DFT results

formula, functional, remark, result
Ni3Ga4-based alloy with site fractions of 12/24 Cu on the Ni sublattice and 16/32 Zn on the Ga sublattice, r²SCAN, -, volume change vs. the unreacted elements -7.07 %; formation enthalpy -0.237 eV/atom; decomposition energy (compound minus competing phases) 0.033 eV/atom
Au8Al3 alloyed with Ag at 3 of 32 Au positions, r²SCAN, -, volume change vs. the unreacted elements -1.85 %; formation enthalpy -0.271 eV/atom; decomposition energy (compound minus competing phases) -0.0034 eV/atom
CuSn-based alloy with site fractions of 2/10 Co on the Cu sublattice and 2/10 In on the Sn sublattice, r²SCAN, -, volume change vs. the unreacted elements -5.94 %; formation enthalpy -0.0196 eV/atom; decomposition energy (compound minus competing phases) 0.022 eV/atom
stoichiometric AuZn, r²SCAN, -, volume change vs. the unreacted elements -2.38 %; formation enthalpy -42.6 kJ/mol; decomposition energy (compound minus competing phases) -9.2 kJ/mol; modulus of elasticity in tension 70.1 GPa; bulk modulus 136 GPa; shear modulus (μ) 25 GPa
stoichiometric Pt5Al3, r²SCAN, -, volume change vs. the unreacted elements -6.42 %; formation enthalpy -740.8 kJ/mol; decomposition energy (compound minus competing phases) -2.48 kJ/mol; modulus of elasticity in tension 196 GPa; bulk modulus 220 GPa; shear modulus (μ) 72 GPa
Cu2Al3 alloyed with Ni at 4 of 8 Cu positions, r²SCAN, -, volume change vs. the unreacted elements 0.342 %; formation enthalpy -0.458 eV/atom; decomposition energy (compound minus competing phases) -0.038 eV/atom
stoichiometric Pt2Ga3, r²SCAN, -, volume change vs. the unreacted elements -7.18 %; formation enthalpy -309.95 kJ/mol; decomposition energy (compound minus competing phases) 2.75 kJ/mol; modulus of elasticity in tension 128.100 GPa; bulk modulus 152.4 GPa; shear modulus (μ) 47.1 GPa
AuSn-based alloy with site fractions of 4/10 Pd on the Au sublattice and 2/10 Pb on the Sn sublattice, r²SCAN, -, volume change vs. the unreacted elements -1.31 %; formation enthalpy -0.317 eV/atom; decomposition energy (compound minus competing phases) 0.0038 eV/atom
AuSn with Bi on 1 of 10 Sn sites, r²SCAN, -, volume change vs. the unreacted elements 1.28 %; formation enthalpy -0.1736 eV/atom; decomposition energy (compound minus competing phases) -0.0001 eV/atom
stoichiometric Cu9Ga4, r²SCAN, -, volume change vs. the unreacted elements -9.95 %; formation enthalpy -147 kJ/mol; decomposition energy (compound minus competing phases) -103 kJ/mol; modulus of elasticity in tension 185 GPa; bulk modulus 143 GPa; shear modulus (μ) 72 GPa
CuGa2-based alloy with site fractions of 1/7 Ni on the Cu sublattice and 7/14 Al on the Ga sublattice, r²SCAN, it fails the test of stability, volume change vs. the unreacted elements -2.97 %; formation enthalpy -0.151 eV/atom; decomposition energy (compound minus competing phases) 0.055 eV/atom
stoichiometric Cu3Sb, r²SCAN, -, volume change vs. the unreacted elements -11.3 %; formation enthalpy 38.76 kJ/mol; decomposition energy (compound minus competing phases) 38.8 kJ/mol